First-principles data

DFT-r2SCAN predicts that hexagonal GdV6Sn6 intermetallic [P6/mmm, #191] has a density of 7.83 g cm⁻³, an energy relative to competing phases of -14 meV atom⁻¹, an energy of cohesion of 4.25 eV atom⁻¹ and an electronic DOS g(E_F) of 0.45 per eV per atom. r²SCAN+U+rVV10 predicts that orthorhombic cobalt oxide (CoO2) [Pnnm, #58] has a density of 6.08 g cm⁻³ and an electronic DOS g(E_F) of 0.017 per eV per atom. DFT-r2SCAN predicts that LaNiSb2 [P4/nmm] has a density of 7.43 g cm⁻³. r²SCAN+rVV10 gives Li(CF4)2(PF6) [P-1] a density of 2.51 g cm⁻³, an energy relative to competing phases of 29 meV atom⁻¹ and an energy of cohesion of 4.27 eV atom⁻¹.